DFT results

Ta₂FeB₂ in P4/mbm, #127 by DFT-r2SCAN → vibrational entropy S_vib at T = 50 K 4.5 J/(mol K), vibrational entropy S_vib at T = 100 K 24.0 J/(mol K), vibrational entropy S_vib at T = 200 K 66.0 J/(mol K), vibrational entropy S_vib at T = 298 K 101.5 J/(mol K), vibrational entropy S_vib at T = 600 K 176.5 J/(mol K), vibrational entropy S_vib at T = 1000 K 237.5 J/(mol K)
V12CuGa3 in Pmmm by DFT-r2SCAN → E_above_hull 36 meV per atom, atomisation energy per atom 4.45 eV per atom, electronic DOS g(EF) 0.98 per eV per atom, Sommerfeld constant without mass enhancement 37.1 mJ/(mol K²), ρ 6.73 g/cm^3
MgZrWO₆ in P4₂nm, #102 by DFT-r2SCAN → vibrational entropy S_vib at T = 50 K 10.8 J/(mol K), vibrational entropy S_vib at T = 100 K 37.8 J/(mol K), vibrational entropy S_vib at T = 200 K 103.5 J/(mol K), vibrational entropy S_vib at T = 298 K 163.8 J/(mol K), vibrational entropy S_vib at T = 600 K 296.1 J/(mol K), vibrational entropy S_vib at T = 1000 K 405.0 J/(mol K)
YRuSi₃ in I4mm, #107 by DFT-r2SCAN → E_above_hull 37 meV per atom, atomisation energy per atom 5.58 eV per atom, electronic DOS g(EF) 0.36 per eV per atom, Sommerfeld constant without mass enhancement 4.20 mJ/(mol K²), ρ 5.37 g/cm^3
Sc₂C in R3̄m, #166 by a learned potential, harmonic, on a structure that the potential relaxed and DFT didn't → ω_upper/ω_lower of the lowest phonon gap (MLIP, 1 if none) 1.09, zero-point vibrational energy (ZPVE) from a machine-learning interatomic potential 58.2 meV per atom, vibrational entropy at 298 K from a machine-learning potential 59.4 J/(mol K)
Y2Cu7Al3 in P2/m by DFT-r2SCAN → E_above_hull 0.0 meV per atom, atomisation energy per atom 4.25 eV per atom, electronic DOS g(EF) 0.41 per eV per atom, Sommerfeld constant without mass enhancement 11.5 mJ/(mol K²), ρ 6.34 g/cm^3
Ca₂MgTe₃ in P3̄m1, #164 by DFT-r2SCAN → S(298.15 K) 241.74 J/(mol K)
TiVPt₂Se₈ in P2/m, #10, in the ZrVPt₂Se₈ lattice by PBEsol+DMFT → γel 37.16 mJ/(mol K²)
Zr2PdPt in Pmn21 by DFT-r2SCAN → atomisation energy per atom 6.23 eV per atom, electronic DOS g(EF) 0.66 per eV per atom, Sommerfeld constant without mass enhancement 6.24 mJ/(mol K²), ρ 10.55 g/cm^3, DFT+SOC formation energy -0.943 eV per atom
LiBa₃GaP₂H₂S in Pmm2, #25 by a learned potential, harmonic, at constant volume, without any electrons' part, on a structure that the potential relaxed and DFT didn't → harmonic phonon heat capacity at 298 K calculated with a machine-learned potential 198 J/(mol K)
NiBSe3 in C2/m by r²SCAN+rVV10 → molar heat capacity at constant volume at 50 K 22.0 J/(mol K), molar heat capacity at constant volume at 100 K 58.0 J/(mol K), molar heat capacity at constant volume at 200 K 91.5 J/(mol K), molar heat capacity at constant volume at 298 K 105.5 J/(mol K), molar heat capacity at constant volume at 600 K 118.5 J/(mol K), molar heat capacity at constant volume at 1000 K 122.5 J/(mol K)
Fe₄PtCo₃ in C2/m, #12 by PBEsol+DMFT → γel 140.48 mJ/(mol K²)